Simulation summary

Formula & Space group & Case & Functional & Remark & Formation enthalpy [eV] \\
\hline
MgCdZnO3 & Cm & neutral H interstitial, 36-atom cell, from the pure elements & LDA & doubtful: it includes the strain energy of another functional's geometry & 0.29 \\
SrTiSi$_2$ & #26 & neutral Si monovacancy (4-fold site), 32-atom cell, from the pure elements & PET-OMat-S (machine-learned potential) & - & 1.14 \\
W$_4$Mo$_2$Ir$_3$Ag$_3$ & #6 & neutral Mo monovacancy (next to 4 Ag, 4 Ir, 1 Mo and 3 W), 24-atom cell, from the pure elements & PET-OMat-S (machine-learned potential) & - & 1.71 \\
ordered Sn$_{0.25}$Si$_{0.75}$ & #166 & neutral Si monovacancy (next to 3 Si and 1 Sn), 32-atom cell, Si-rich & LDA & doubtful: it includes the strain energy of another functional's geometry & 1.13 \\
InN & - & neutral In monovacancy, 36-atom cell, N-rich & LDA & - & 6.64 \\
Hf$_3$As$_2$S$_3$ & #189 & neutral Hf monovacancy, 24-atom cell, from the pure elements & PBE & doubtful: it includes the strain energy of another functional's geometry & 4.65 \\
Hf$_2$ZrTiO$_8$ & #82 & neutral Ti-on-Hf antisite defect (4-fold site), 24-atom cell, from the pure elements & PBE & doubtful & 1.59 \\
willemite-II Si$_3$N$_4$ & - & neutral N monovacancy, 28-atom cell, N-rich & MACE-MPA-0 (machine-learned potential) & - & 4.32 \\
Nb$_3$C$_2$I & #164 & neutral I-on-Nb antisite defect (6-fold site), 24-atom cell, from the pure elements & PET-OMat-S (machine-learned potential) & - & 10.16 \\
Mg$_2$NCl & #166 & neutral Mg monovacancy, 28-atom cell, from the pure elements & PBE+D3(BJ) & doubtful: it includes the strain energy of another functional's geometry & 5.00 \\
NaCuSe & P4/nmm & neutral Se vacancy, Se-rich & r2SCAN & - & 3.00 \\
NiAsSe & #198 & neutral Ni monovacancy, 24-atom cell, from the pure elements & PBE & - & 1.67 \\